Simulation summary

r2SCAN gives Zr5Au3 intermetallic (space group P6_3/mcm) an E_form of -0.46 eV per atom.

r2SCAN+rVV10 predicts that CsBa2At5 (space group Immm) has an E_form of -1.73 eV per atom.